Simulation summary

At the DFT-r2SCAN level, Gd2CaO4 (Fd-3m) (temp. 300 K) shows a cubic forces at classical thermal displacements percent of harmonic of 16, a four phonon percent of heat carrying phonons scattering of 4 and a tunnelling percent of conductivity of 3. According to r2SCAN+rVV10, GeH2SI2 (Cmc2_1) has an energy above hull of 63 meV/atom, a cohesive energy of 2.63 eV/atom, a density of 3.46 g/cm³ and a formation energy with spin-orbit coupling of -0.172 eV/atom. At the DFT-r2SCAN level, Sc2O2Te (I4/mmm) shows a volume of 16.2 Å³/atom. At the DFT-HSE06 level, alpha-calcium hydride shows a computed smallest direct gap of 4.924 eV. At the dielectric-dependent PBE0 level, amorphous Ti0.8B0.2O1.63N0.18 in contact with 1L-WS2 (remark: a learned potential made the glass; this method failed its lab check) shows a computed insulator gap of 4.223 eV. At the r2SCAN+rVV10 level, 75SiO2-8.7Al2O3-16.3TiO2 glass (mol%) (remark: a learned potential made the glass) shows a density of 2.422 g/cm³, a Young's modulus of 68.056 GPa, a mean coordination of the cations of 4.124, a mean bond length of 1.681 Å and a formation energy of -3.014 eV/atom. According to DFT-HSE06, La on Hf's site in amorphous HfAl2O5 (remark: this method failed its lab check; a learned potential made the glass) has a standard deviation over sites of the transition level above valence band (0/-1) of 0.44 eV. According to DFT-r2SCAN, Li2BaMg2Si2 (R-3m) has an interband ε2 (0.5 eV) of 0.46, an interband ε2 (0.75 eV) of 0.35, an interband ε2 (1 eV) of 3.2, an interband ε2 (1.25 eV) of 12, an interband ε2 (1.5 eV) of 14 and an interband ε2 (2 eV) of 15. According to AMSET without the carriers' screening of phonons (r2SCAN's bands fitted to HSE06's, with spin-orbit coupling), MgSnSb2 (I-42d) (temperature: 600, bands: hse06, carriers: holes, doping: 19) has a Seebeck coefficient with 10¹⁹ holes per cm³ at 600 K by AMSET of 339 μV/K, a peak power factor with holes at 600 K by AMSET of 27.0 μW/(cm K²), a peak power factor with holes at 600 K by AMSET along the best axis of 27.1 μW/(cm K²), a ratio of the best axis's peak power factor with holes at 600 K by AMSET to the worst axis's at that doping of 1.0 and a peak figure of merit with holes at 600 K for an assumed lattice of 0.92. At the r2SCAN with HSE06 band edges level, a Pb dopant on a Bi site in SnBi12O20 (I23) shows an emission width at 300 K (electron capture at charge 0) of 0.55 eV. At the DFT-r2SCAN level, Au4ZrSc (P4/mmm) shows a permittivity at 633 nm (ε1) of 12 and a permittivity at 633 nm (ε2) of 21. According to r2SCAN with HSE06 band edges, a native Te interstitial in MgTe2O5 (Pbcn) (remark: further charges may be stable) has a transition level above valence band (+4/+2) of 0.36 eV, a transition level below conduction band (+4/+2) of 3.00 eV, a transition level above valence band (+2/0) of 1.18 eV, a transition level below conduction band (+2/0) of 2.19 eV, a transition level above valence band (0/-2) of 1.93 eV and a transition level below conduction band (0/-2) of 1.44 eV. According to DFT-r2SCAN, GaRh2Ta2Sb (I-42d) (remark: signs depend on the cell's orientation) has a piezoelectric stress coefficient (e14) of 0.31 C/m² and a piezoelectric stress coefficient (e36) of 0.35 C/m². According to DFT-r2SCAN, Ga6Ni4Ba (P-6m2) has a nearest neighbours (Ni–Ga) of 2.45 Å, a nearest neighbours (Ni–Ni) of 2.47 Å and a nearest neighbours (Ba–Ga) of 3.20 Å. At the DFT-r2SCAN level, Ag3PSe4 (Pmn2_1) shows an energy above hull of 2 meV/atom, a cohesive energy of 2.92 eV/atom and a density of 5.71 g/cm³. At the DFT-HSE06 level, Si on Al's site next to a vacancy of Al in θ-Al2O3 (C2/m) shows a net spin moment (charge -2) of 0 μB. According to r2SCAN+rVV10, BiY5Te5 (C2/m) has a reflectance (450 nm) of 32 %, a reflectance (550 nm) of 27 %, a reflectance (633 nm) of 24 % and a reflectance (650 nm) of 23 %. At the DFT-HSE06 level, a (010) film of SrAu2AgGe (about 9 Å thick ({100} on the underlying tetragonal axes), with Pb for the outermost Ge) shows a density of states within about 0.2 eV of the Fermi level of 0.418 states/eV per atom. At the r2SCAN+U level, Mn4CoO8 (C2/m) shows a shear modulus of 60.0 GPa, a Young's modulus of 152 GPa, a Poisson ratio of 0.27, a density of 4.61 g/cm³, a hydrostatic bulk modulus of 95.8 GPa and a universal anisotropy index of 2.2. At the DFT-r2SCAN level, Mn2Zr2Si2C (C2/m) shows a field gradient Vzz (Zr) of -2.07 ×10²¹ V/m², a field gradient's asymmetry (Zr) of 0.58, a quadrupole coupling size (Zr) of 8.82 MHz, a highest NQR line (Zr) of 2.50 MHz, a field gradient Vzz (Mn) of -3.47 ×10²¹ V/m² and a field gradient's asymmetry (Mn) of 0.70. According to DFT-r2SCAN, Ga2Ru2Sc (P4/mbm) has an electrons per atom (filled shells, Sc 3d) of 1.7, a band centre from the Fermi level (filled shells, Sc 3d) of -2.33 eV, an electrons per atom (filled shells, Ru 4d) of 7.5, a band centre from the Fermi level (filled shells, Ru 4d) of -2.34 eV, an electrons per atom (filled shells, Ga 4s) of 1.0 and a band centre from the Fermi level (filled shells, Ga 4s) of -7.57 eV. According to DFT-r2SCAN, the (0001) surface of NiAs-type AlAs (P63/mmc) (ending in half a plane of As over Al) has a tensile surface stress averaged over directions of 0.6 N/m. As measured, CrUO4 (Pbcn) has an ordered moment of 2.4 μB (for Cr). According to r2SCAN+U, CrUO4 (chromium uranate) (Pbcn) has a site moments (Cr) of 2.39 μB and a site moments (U) of 0.98 μB. According to DFT-PBEsol, InB4NP4 (R3m) has a lowest optical phonon at the zone centre (negative if imaginary) of 82.53 cm⁻¹. In experiments on PdNiF6 (LiSbF6 type, R-3), the saturation moment per atom is 0.177 μB (4.2 K, magnetization vs 1/H). At the AM05 level, PdNiF6 (R-3) (spins 90° spiral) shows a net magnetic moment of 0.00 μB/atom. At the DFT-r2SCAN level, YTa2Fe2 (I4/mmm) shows a formation energy of 0.12 eV/atom. According to DFT-r2SCAN, Pd6BaGe4 (P-6m2) has a permittivity at 633 nm (ε1) of -0.81 and a permittivity at 633 nm (ε2) of 14. According to r2SCAN+rVV10, hexagonal tungsten mononitride (0001)/chalcopyrite-type CuPN2 (110) (remark: this method failed a lab check: work of separation) has a work of separation of 4.01 J/m². At the DFT-r2SCAN level, MnMoSc (Imma) shows a states at the Fermi level of 0.71 per eV per atom. At the r2SCAN+rVV10 level, SeCl3AsF6 (P2_1/c) shows a field gradient Vzz (As) of -0.44 ×10²¹ V/m², a field gradient's asymmetry (As) of 0.16, a quadrupole coupling size (As) of 3.32 MHz, a highest NQR line (As) of 1.67 MHz, a field gradient Vzz (Se) of -26.5 ×10²¹ V/m² and a field gradient's asymmetry (Se) of 0.04. According to DFT-PBEsol, NiAs-type scandium monotelluride (+3% uniaxial deformation along [11-20]) has a lowest optical phonon at the zone centre (negative if imaginary) of 119.0 cm⁻¹. At the DFT-r2SCAN level, Er5S7 (C2/m) shows an absorption of a small sphere in water (400 to 700 nm) of 2.8 μm²/μm³ and an absorption of a small sphere in water (700 to 1350 nm) of 11 μm²/μm³.